According to r2SCAN with HSE06 band edges, a CdIr/a-HfO2 gate stack (remark: a learned potential made the glass; doubtful) has a hole barrier of 3.983 eV.

At the r2SCAN with HSE06 band edges level, a crystalline WZrN2/a-HfO2 gate stack, with 2 interfacial O atoms per nm² (remark: a learned potential made the glass; doubtful) shows a hole barrier of 3.318 eV.

According to r2SCAN with hybrid band edges, a-Al0.6Be0.4O1.3/GaN (remark: a learned potential made the glass) has a hole barrier of 1.81 eV.

At the r2SCAN with HSE06 band edges level, a Ta3Co/a-HfO2 gate stack (remark: a learned potential made the glass; doubtful) shows a hole barrier of 4.10 eV.